Calculated properties

## monoclinic SiGe5P6 in #8
r2SCAN+D3(BJ) results
wavenumber of the lowest-lying optical phonon at the Brillouin zone centre (negative if imaginary): 82.31 cm⁻¹

## orthorhombic LiEuBi in #62
r2SCAN+rVV10 results
C44: 35.9 GPa
C55: 29.8 GPa
C66: 34.7 GPa

## tetragonal Cd5S2Te3 in #119
HSE results
calculated bandgap: 1.42 eV

## monoclinic Ba2SrNpS6 in #14
r2SCAN+rVV10 results
energy above the hull (EAH): 98 meV/atom
cohesive energy: 4.97 eV/atom
density: 4.63 g cm⁻³
ΔHf (incl. SOC): -2.010 eV/atom

## cubic ScFe4Sn in #216
r²SCAN results
absorptive part of the interband relative permittivity at 3 eV: 16
absorptive part of the interband relative permittivity at 5 eV: 7.7

## L21 Co2NbAl, (211) slab
r²SCAN results
surface formation energy: 2.95 J/m²

## triclinic C12H12ClNO3 in #2
r2SCAN+rVV10 results
EFG Vzz (N): -6.70 ×10²¹ V/m²
ηQ(N): 0.23
N quadrupolar coupling constant CQ (absolute value): 3.31 MHz
maximum nitrogen nuclear quadrupole resonance (NQR) frequency: 2.67 MHz
EFG Vzz (Cl): 35.1 ×10²¹ V/m²
ηQ(Cl): 0.10

## tetragonal TaRh2 in #141, (101) slab, 7.6-Å-thick slab
HISS results
vacuum work function: 4.26 eV

## rhombohedral CuSiAsS in #160
r2SCANh, of the electrons alone, at long wavelengths results
birefringence: 0.021
index of refraction: 3.023

## trigonal ZrSn2S5Se in #156
LDA results
C13: 16.86 GPa
C33: 39.26 GPa
C44: 11.88 GPa
isotropic Poisson ratio (VRH): 0.245

## hexagonal Zr2Ti3Ir in #194
r²SCAN results
real part of the dielectric constant at a wavelength of 633 nm: -8.1
imaginary permittivity ε″ at 633 nm: 21

## SrSnOTe in Pbcm
r2SCAN+rVV10 results
electron effective mass m*: 0.50 m_0